## AlTa2Ti2Sc3B8C2 (P-6m2)
r2SCAN+rVV10 results
rigidity modulus: 198 GPa
modulus of elasticity: 455 GPa

## Sn2KBr5 (001) (I4/mcm), a half-occupied layer of Sn2Br termination above 2 Br
r2SCAN+rVV10 results
half the trace of the surface stress tensor (tensile positive): 0.4 N/m